Formula & Symmetry & Method & Mean electronic relative permittivity & Long-wavelength refractive index (mean over directions) \\
\hline
Cd$_{4}$ZnS$_{4}$Se & R3m & r2SCAN+D3(BJ) & 5.689 & 2.385 \\
Ca$_{2}$LaNbO$_{6}$ & C2/m & r2SCAN+D3(BJ)-ATM & 4.329 & 2.081 \\